DFT results

compound & symmetry & functional & result \\
\hline
Rb2K4Co2O5 & P42/mnm & r2SCAN+U & number of electrons in occupied 2p states per O atom 5.3; VBM-referenced center of mass of the occupied O 2p partial DOS -2.18 eV \\
K3CoRh2Se6 & C2/m & DFT (r2SCAN) & number of electrons in occupied 4p states per Se atom 4.6; VBM-referenced center of mass of the occupied Se 4p partial DOS -2.88 eV \\
Nowotny phase Nb5Si3N & - & DFT (r2SCAN) & number of electrons in occupied 4d states per Nb atom 4.2; mean energy of the filled niobium 4d states measured from the Fermi level -3.11 eV; number of electrons in occupied 3p states per Si atom 2.8; mean energy of the filled silicon 3p states measured from the Fermi level -3.81 eV; number of electrons in occupied 2p states per N atom 4.0; mean energy of the filled nitrogen 2p states measured from the Fermi level -5.84 eV \\
Sc6MnCo2 & Immm & DFT (r2SCAN) & number of electrons in occupied 3d states per Sc atom 1.9; mean energy of the filled scandium 3d states measured from the Fermi level -1.38 eV; number of electrons in occupied 3d states per Mn atom 5.5; mean energy of the filled manganese 3d states measured from the Fermi level -3.37 eV; number of electrons in occupied 3d states per Co atom 8.0; mean energy of the filled cobalt 3d states measured from the Fermi level -1.88 eV \\
Ni4Cu & I4/m & DFT (r2SCAN) & number of electrons in occupied 3d states per Ni atom 8.8; mean energy of the filled nickel 3d states measured from the Fermi level -2.18 eV; number of electrons in occupied 3d states per Cu atom 9.7; mean energy of the filled copper 3d states measured from the Fermi level -3.10 eV \\
Nb12RuAu3 & Pmmm & DFT (r2SCAN) & number of electrons in occupied 4d states per Nb atom 4.3; mean energy of the filled niobium 4d states measured from the Fermi level -2.10 eV; number of electrons in occupied 4d states per Ru atom 7.2; mean energy of the filled ruthenium 4d states measured from the Fermi level -2.77 eV; number of electrons in occupied 5d states per Au atom 9.4; mean energy of the filled gold 5d states measured from the Fermi level -5.74 eV \\
CaMnTeO6 & P312 & r2SCAN+U & number of electrons in occupied 2p states per O atom 5.0; VBM-referenced center of mass of the occupied O 2p partial DOS -2.17 eV \\
orthorhombic LiMnO2 & - & r2SCAN+U & number of electrons in occupied 3d states per Mn atom 5.0; VBM-referenced center of mass of the occupied Mn 3d partial DOS -3.69 eV; number of electrons in occupied 2p states per O atom 5.2; VBM-referenced center of mass of the occupied O 2p partial DOS -3.52 eV \\
Na2Sr3CeO6 & C2/m & DFT (r2SCAN) & number of electrons in occupied 5d states per Ce atom 1.5; VBM-referenced center of mass of the occupied Ce 5d partial DOS -1.64 eV; number of electrons in occupied 4f states per Ce atom 0.9; VBM-referenced center of mass of the occupied Ce 4f partial DOS -0.55 eV; number of electrons in occupied 2p states per O atom 5.1; VBM-referenced center of mass of the occupied O 2p partial DOS -0.89 eV \\
Ba12PtAu6 & R-3 & DFT (r2SCAN) & number of electrons in occupied 5p states per Ba atom 6.0; mean energy of the filled barium 5p states measured from the Fermi level -14.60 eV; number of electrons in occupied 5d states per Pt atom 9.5; mean energy of the filled platinum 5d states measured from the Fermi level -3.36 eV; number of electrons in occupied 5d states per Au atom 9.8; mean energy of the filled gold 5d states measured from the Fermi level -4.82 eV \\
CsHgInI4 & P21/m & r2SCAN+rVV10 & number of electrons in occupied 5p states per Cs atom 6.0; VBM-referenced center of mass of the occupied Cs 5p partial DOS -7.66 eV; number of electrons in occupied 5d states per Hg atom 10; VBM-referenced center of mass of the occupied Hg 5d partial DOS -4.38 eV; number of electrons in occupied 5s states per In atom 1.1; VBM-referenced center of mass of the occupied In 5s partial DOS -5.99 eV \\
RbIn2UBr6 & R3 & r2SCAN+U & number of electrons in occupied 4p states per Rb atom 6.0; VBM-referenced center of mass of the occupied Rb 4p partial DOS -11.38 eV; number of electrons in occupied 5s states per In atom 1.9; VBM-referenced center of mass of the occupied In 5s partial DOS -3.41 eV; number of electrons in occupied 5p states per In atom 0.8; number of electrons in occupied 6d states per U atom 1.7 \\